First-principles data

compound  space group  method  cell volume [Å³]  number of formula units Z
Ca5CuO6  C2/m  r2SCAN+U  313.7  2